First-principles data

crystal & symmetry & case & method & remark & result \\
\hline
Br$_{18}$CCs$_2$Zr$_7$ & R-3, rhombohedral & - & r2SCAN+rVV10 & - & atomic volume 28.3 Å³/atom \\
CrNiRh & Imm2, orthorhombic & - & r²SCAN & - & average Cr spin magnetic moment within the atomic sphere 2.49 μB \\
MgSiSr & P6$_3$/mmc, hexagonal & - & r²SCAN & - & average electron effective mass 0.22 m0 \\
C14 Mn$_2$Pr & - & - & r²SCAN & - & atomic volume 21.8 Å³/atom \\
body-centered cubic Na (100) grown on cubic LaTe (100) & - & - & r2SCAN+rVV10 & - & ideal work of separation (W$_{sep}$) 0.391 J m⁻²; minimum interfacial distance 2.98 Å; contact potential difference -0.168 eV \\
PdPrSn & P-62m, hexagonal & - & linear response in r2SCAN & - & electron-phonon coupling constant λ 0.19 \\
CFe$_6$Ge$_2$ & P4/mmm, tetragonal & - & r2SCAN + spin-orbit coupling & - & spin-only saturation magnetization μ₀M_s 0.65 T \\
AlSb$_2$Ti$_8$ & C2/m, monoclinic & - & r²SCAN & - & Fermi-level density of states 0.53 per eV per atom \\
gallium(III) sulfide & C2/m, monoclinic & - & r2SCAN + spin-orbit coupling & - & valence-band spin splitting 0.00 meV; spin-splitting coefficient α$_{VB}$ 0.00 eV Å; conduction-electron spin splitting 0.00 meV; linear spin-splitting coefficient of the conduction band 0.00 eV Å \\
CaIrGe2 & R-3m & on the lattice of SrIrGe2 & MACE-MPA-0 (machine-learned potential) & - & lowest optical phonon frequency at Γ (imaginary shown as negative) 38.24 cm^-1 \\
Ni$_3$YZn$_9$ & C2/m, monoclinic & - & r²SCAN & - & 400–700 nm absorption cross section per volume of a sphere in water in the small-particle limit 17 μm²/μm³; 700–1350 nm absorption cross section per volume of a sphere in water in the small-particle limit 4.8 μm²/μm³ \\
Ba$_2$O$_7$Ta$_2$ & Imma, orthorhombic & - & SevenNet-l3i5 (machine-learned potential) & - & lowest optical phonon frequency at Γ (imaginary shown as negative) -60.17 cm^-1 \\
CdHf$_2$N$_2$Sc(10-11) slab & P6$_3$/mmc, hexagonal & - & DFT-LDA & - & E$_{surf}$ 1.97 J m⁻² \\
PdPtZn & I4mm, tetragonal & - & r²SCAN & - & mean ε2 over 800–2500 nm (interband only, no Drude term) 22 \\
B$_2$BaS$_6$ & Cmce, orthorhombic & - & r²SCAN & - & vibrational free energy at 50 K 59 meV per atom; vibrational free energy at 100 K 56 meV per atom; vibrational free energy at 200 K 43 meV per atom; vibrational free energy at 298 K 21 meV per atom; vibrational free energy at 600 K -82 meV per atom; vibrational free energy at 1000 K -275 meV per atom \\
zircon-type NbBO$_4$ (110) grown on cubic SrTiO$_3$ (100) & - & - & r2SCAN+rVV10 & - & ideal work of separation (W$_{sep}$) 1.21 J m⁻²; minimum interfacial distance 1.92 Å; interfacial dipole 1.79 eV \\
HfW$_2$ deposited on GaN (000-1) & - & - & r²SCAN & - & γ$_{int}$ 0.16 J m⁻² \\
VWB2 & Amm2 & - & r²SCAN & - & CIE 1976 lightness 78; CIE a* -1; CIELAB b* 4; C* 4 \\
Ni2Cu3 & R-3m & u: 8.5, double counting: following, bands: pbesol, kelvin: 600 & PBEsol+DMFT at 600 K with U = 8.5 eV, paramagnetic & - & DMFT spectral gap in the paramagnetic state 0.0 eV; effective mass enhancement from dynamical mean-field theory 1.60; DMFT Sommerfeld coefficient C$_{el}$/T per formula unit 13.1 mJ/(mol K²); largest long-lived local moment along one axis in paramagnetic DMFT 0.20 μB; maximum instantaneous local moment along a single axis (DMFT) 0.92 μB \\
In2Al5As4Sb3 & Cm & neutral As vacancy (site 4 of 4), 42-atom cell, from the pure elements & GGA-PBEsol & doubtful & energy of formation 3.40 eV \\
BaGa2Ge2O8 & C2/c & - & r²SCAN & - & highest polar longitudinal optical phonon frequency 931 cm^-1 \\
CuIn5 & I4/mcm & - & r²SCAN & - & Cu 3d partial density of states at the Fermi level per eV per Cu atom 0.10; In 5s partial density of states at the Fermi level per eV per In atom 0.14; In 5p partial density of states at the Fermi level per eV per In atom 0.28 \\
CrI$_4$Mn & C2/m, monoclinic & - & r2SCAN+U+rVV10 shifted to the HSE06 gap & - & calculated offset of the absorption onset above the band gap 0.27 eV; lowest photon energy with direct absorption coefficient α$_{dir}$ ≥ 10 μm⁻¹ 3.33 eV; optical absorption coefficient for vertical transitions at a wavelength of 589 nm 5.3 per μm; limiting efficiency of a 0.5-micrometre-thick solar cell based on the direct absorption spectrum 18.1 % \\
CdPb$_4$S$_3$Se$_2$ & R3m, rhombohedral & - & GGA-PBEsol & - & orientationally averaged effective hole mass (harmonic average) 0.201 m0 \\